First-principles data

hexagonal Ca2InCuP2 (No. 187), same cell size and shape as Ca2AuCuP2 by PET-MAD-S 1.6 (machine-learned potential) → lowest zone-center optical phonon frequency (negative if imaginary) -95.93 1/cm
Ag3PS4 (P-43m) by BLYP → lowest zone-center optical phonon frequency (negative if imaginary) 15.28 1/cm
chalcopyrite CdSiAs2 (I-42d), +2% biaxial strain in the (100) plane by r²SCAN → lowest zone-center optical phonon frequency (negative if imaginary) 52.26 1/cm
rhombohedral NiCr2TiO6 (No. 146) by rigid-ion Morse (force field) → lowest zone-center optical phonon frequency (negative if imaginary) 198.8 1/cm
orthorhombic Mn2SiSe4 (No. 65) by MACE-MPA-0 (machine-learned potential) → lowest zone-center optical phonon frequency (negative if imaginary) 79.18 1/cm
hexagonal AuInBi (No. 186) by GGA-PBEsol → lowest zone-center optical phonon frequency (negative if imaginary) 28.52 1/cm
tetragonal Y5In (No. 123) by GGA-PBEsol → lowest zone-center optical phonon frequency (negative if imaginary) 60.78 1/cm
trigonal ordered In0.75Ga0.25Sb0.5As1.5 (No. 156), same cell size and shape as In3GaAl2As6 by GGA-PBEsol → lowest zone-center optical phonon frequency (negative if imaginary) -47.95 1/cm
tetragonal TaIrCoNi (No. 119) by GGA-PBEsol → lowest zone-center optical phonon frequency (negative if imaginary) 154.3 1/cm
tetragonal Ba2Ag2SeTeH2 (No. 99), same cell size and shape as Ba2Ag2SeTeF2 by GGA-PBEsol → lowest zone-center optical phonon frequency (negative if imaginary) 44.60 1/cm
tetragonal Li4OCl2 (No. 139) by DFT-LDA → lowest zone-center optical phonon frequency (negative if imaginary) 134.8 1/cm, average ε∞ 3.199, mean long-wavelength refractive index 1.788, double refraction (ne − no) -0.005
tetragonal V8Pd (No. 139), under 4.5 GPa by PET-OMAD-S (machine-learned potential) → lowest zone-center optical phonon frequency (negative if imaginary) 131.3 1/cm